NiGeO3 (R-3, rhombohedral) was studied in r2SCAN, where its volume of the unit cell (hexagonal axes) equals 287.7 Å³ and its number of formula units Z equals 6.

Within PET-OMAD-S (machine-learned potential), MgAg2Al (Fm-3m) is found to have a volume of the unit cell (Z = 4) of 266.4 Å³.

Within WC, ZrV3C4 (Pm-3m) is found to have a volume of the unit cell of 78.91 Å³, a number of formula units Z of 1 and a volume per atom of 9.864 Å³.

SbTeF7 (P1) was studied in r²SCAN+rVV10, where its volume of the unit cell (Z = 1) equals 133.5 Å³.

Within r2SCAN, CeRh2Ge2 (I4/mmm, tetragonal) is found to have a volume of the unit cell (Z = 2) of 182.0 Å³ and a volume per atom of 18.20 Å³.

Within r²SCAN+rVV10, InAl7Sb8 (Pmn21, orthorhombic) is found to have a volume of the unit cell of 953.9 Å³, a number of formula units Z of 2 and a volume per atom of 29.81 Å³.

Within PET-OMat-S (machine-learned potential), YZrRu2Cu2 (P3m1, trigonal) is found to have a volume of the unit cell of 200.7 Å³ and a number of atoms in the cell of 12.

Within r²SCAN+rVV10, InTe (P63/mmc, hexagonal) is found to have a volume of the unit cell (Z = 2) of 119.8 Å³.

Within r²SCAN+rVV10, YPtSb (F-43m) is found to have a volume of the unit cell of 282.2 Å³ and a number of atoms in the cell of 12.

Within MS1, KLiRbIrH6 (F-43m) is found to have a volume of the unit cell of 575.9 Å³ and a number of formula units Z of 4.

Within BLYP, C40 TaSi2 is found to have a volume of the unit cell (Z = 3) of 138.2 Å³ and a volume per atom of 15.35 Å³.

Within PET-OMAD-S (machine-learned potential), Ca2GeSe3 (P-3m1, trigonal) is found to have a volume of the unit cell (6 atoms) of 145.7 Å³.

Fe8B3C (P422, tetragonal) was studied in PBEsol, where its volume of the unit cell equals 102.5 Å³ and its number of atoms in the cell equals 12.

Within PW91, CoPd (R-3m, rhombohedral) is found to have a volume of the unit cell (hexagonal axes, 6 atoms) of 80.34 Å³ and a volume per atom of 13.39 Å³.

Within PBE, PrMn4Co8 (I4/mmm, tetragonal) is found to have a volume of the unit cell of 325.0 Å³ and a number of formula units Z of 2.

Within r²SCAN+rVV10, MgIn2Se4 (P-42m, tetragonal) is found to have a volume of the unit cell of 196.6 Å³ and a number of formula units Z of 1.

bridgmanite (MgSiO3) was studied in rigid-ion Morse (force field), where its volume of the unit cell (20 atoms) equals 173.6 Å³ and its volume per atom equals 8.682 Å³.

Within r²SCAN+rVV10, Aurivillius-phase La2Bi2Ti3O12 is found to have a volume of the unit cell (Z = 2) of 475.8 Å³ and a volume per atom of 12.52 Å³.

Within LDA, TiO2(B) is found to have a volume of the unit cell of 277.4 Å³, a number of atoms in the cell of 24 and a volume per atom of 11.56 Å³.

Ag2ZnSiSSe3 (Cc, monoclinic) was studied in PET-OMAD-S (machine-learned potential), where its volume of the unit cell equals 724.7 Å³, its number of formula units Z equals 4 and its volume per atom equals 22.65 Å³.

Be2GaTi3 (P-3m1) was studied in PBEsol, where its volume of the unit cell (6 atoms) equals 80.37 Å³.

Within r2SCAN, MoB2O6 (Pmn21) is found to have a volume of the unit cell (Z = 2) of 216.2 Å³.

Within HSE06, HgTiO3 (R-3) is found to have a volume of the unit cell (hexagonal axes) of 369.0 Å³ and a number of formula units Z of 6.

Within PBE, Pb2ZrTiO6 (P4mm, tetragonal) is found to have a volume of the unit cell of 142.6 Å³ and a number of atoms in the cell of 10.